VSi2 (P6222): theory against experiment

### Heat capacity at 300 K
| source | value | notes |
|---|---|---|
| lab | 63.45 J/(mol K) | heat capacity, 298.15 K |
| lab | 15.379 cal/(mol K) | heat capacity, 298 K |
| a learned potential, quasi-harmonic to first order, at constant pressure, on a structure that the potential relaxed and DFT didn't | 63.3 J/(K mol VSi2) | calculated |

### Thermal expansion at 300 K
| source | value | notes |
|---|---|---|
| lab | 11.2 10⁻⁶/K | 298 K |
| lab | 11 10⁻⁶/K | hexagonal |
| a learned potential, quasi-harmonic to first order, on a structure that the potential relaxed and DFT didn't | 8.3 10⁻⁶/K | calculated |